Calculated properties

r2SCAN meta-GGA run on B15 Bi2 K7 O30 Sr1 (R32, rhombohedral) finished: ⟨V_Bader⟩(K) = 21.0 Å³, ⟨V_Bader⟩(Sr) = 18.6 Å³, ⟨V_Bader⟩(Bi) = 18.7 Å³, ⟨V_Bader⟩(B) = 1.6 Å³, ⟨V_Bader⟩(O) = 17.6 Å³
r2SCAN+rVV10 run on Bi1 In3 (I-42d, tetragonal) finished: net spin moment = 0.00 μ_B/atom
HSE06 hybrid DFT run on La1 Li1 Sn2 (Cmcm, orthorhombic), (001)-oriented surface, 11.3 Å film finished: calculated band gap = 0.00 eV
r2SCAN meta-GGA run on Ba1 Cu1 Pt1 Zn1 (R3m, rhombohedral) finished: ħω_p (intraband, unscreened) = 4.20 eV, lowest bare plasma energy over all polarisations = 2.32 eV, lowest plasmon excitation energy = 6.48 eV, LSPR quality factor −ε′/ε″ (λ = 633 nm) = 0.50, fraction of incident sunlight absorbed by an opaque specimen = 41 %, T_vis of a 10 nm film = 41 %
r2SCAN meta-GGA run on La1 Rh1 Ru1 Si2 (I-4m2, tetragonal) finished: CIELAB lightness L* = 74, a* value = -1, CIE 1976 b* coordinate = 5, CIELAB chroma C* = 5
optPBE-vdW run on Li2AuCu3 (P4/mmm) finished: lowest zone-center optical phonon frequency (negative if imaginary) = 85.01 1/cm
r2SCAN meta-GGA run on B2 Hf2 Mn1 (P4/mbm, tetragonal) finished: real relative permittivity (n² − k²) at 633 nm = 13, imaginary part of the relative permittivity at 633 nm = 19
r2SCAN+rVV10 run on rock-salt holmium arsenide (100)/rhombohedral calcium carbonate (10-14) finished: d_min (film–substrate) = 2.35 Å, interfacial dipole shift = 0.889 eV
DFT (PBEsol) run on N1 Ni8 (Fm-3m, cubic) finished: incompressibility = 230 GPa
r2SCAN meta-GGA run on Ru1 Ti3 (P4/mmm, tetragonal) finished: E_form = -0.39 eV atom⁻¹
r2SCAN meta-GGA run on Al2 Cs3 H9 (P63/mmc, hexagonal) finished: Al-site Vzz = 1.12 ×10²¹ V/m², asymmetry parameter of the electric field gradient at Al = 0.00, magnitude of CQ(Al) = 3.96 MHz, position of the highest-frequency peak in the aluminum NQR spectrum = 1.19 MHz
r2SCAN meta-GGA run on Co2AlSi2 (P-3m1), Au substituting for Co, 1 in 12 finished: a = 3.935 Å, unit cell dimension c = 4.627 Å, average distance from the dopant site to its 11 nearest neighbors = 2.609 Å, change in average atomic volume = 3.104 %